DFT results

compound & symmetry & case & theory & result \\
\hline
Be2BaP2 & I4/mmm & - & r2SCAN+rVV10 & volume 18.0 Å³ per atom \\
TiFeNiSi2 & I-4m2 & - & optPBE-vdW & bulk modulus 168 GPa \\
Zn2TeS & Cm & T/K = 600 & r²SCAN & median free path (heat carriers) 71 nm; median speed (heat carriers) 2.1 km/s; median lifetime (heat carriers) 30 ps \\
LaMgNi2 & P63/mmc & - & r²SCAN & states at the Fermi level per eV per atom of its element (La 5d) 0.64; states at the Fermi level per eV per atom of its element (La 4f) 0.052; states at the Fermi level per eV per atom of its element (Ni 3d) 0.44 \\